DFT results

When CsYTe2 (space group Cmcm, orthorhombic) is calculated with MACE-MPA-0 (machine-learned potential), the cell volume (Z = 4) is 644.3 Å³. When Si4C3Ge (space group I-42m, tetragonal) is calculated with GGA-PBEsol, the cell volume (16 atoms) is 200.0 Å³. When WSSe (space group R3m, rhombohedral) is calculated with PBE+D3(BJ), the cell volume (hexagonal axes) is 166.6 Å³, the number of atoms in the cell is 9 and the volume per atom is 18.51 Å³. When SrScPd2Al (space group I-4m2, tetragonal) is calculated with MACE-MPA-0 (machine-learned potential), the cell volume is 220.6 Å³, the number of atoms in the cell is 10 and the volume per atom is 22.06 Å³. When Rh3Ni (space group Pm-3m) is calculated with GGA-PBEsol, the cell volume is 51.56 Å³ and the number of atoms in the cell is 4. When CsKSe (space group F-43m, cubic) is calculated with HSE06, the cell volume is 538.2 Å³ and the number of formula units Z is 4. When LaAl2Si2 (space group P-3m1, trigonal) is calculated with r2SCAN+D3(BJ), the cell volume (5 atoms) is 107.4 Å³. We ran PBE+D3(BJ) on Hg2ZnTe3 (space group P3m1, trigonal) and found that its cell volume (6 atoms) is 195.7 Å³. We ran r²SCAN on Pd9Sn2Pb (space group P-3m1, trigonal) and found that its cell volume (Z = 1) is 196.5 Å³ and its volume per atom is 16.38 Å³. We ran r2SCAN+rVV10 on C12H12N2O2S2 (space group P-1, triclinic) and found that its cell volume is 584.4 Å³, its number of atoms in the cell is 60 and its volume per atom is 9.740 Å³. When Ca4PtO6 (space group R-3c) is calculated with r²SCAN, the cell volume (hexagonal axes) is 842.8 Å³, the number of formula units Z is 6 and the volume per atom is 12.77 Å³. We ran MACE-MPA-0 (machine-learned potential) on Cu9Zn2 (space group C2/m, monoclinic) and found that its cell volume (Z = 2) is 271.6 Å³. We ran r2SCAN+rVV10 on In2Hf2(Se2)(P2Se6)Se4 (space group P-1, triclinic) and found that its cell volume is 938.9 Å³ and its number of formula units Z is 2. When YNiC2 (space group Amm2, orthorhombic) is calculated with r²SCAN, the cell volume (Z = 2) is 96.86 Å³. We ran HSE06 on La24GaTi7O48 (space group Cm, monoclinic) and found that its cell volume (Z = 2) is 2560 Å³. When Pt5NiGe3Si (space group Amm2) is calculated with GGA-PBE, the cell volume is 320.4 Å³ and the number of formula units Z is 2.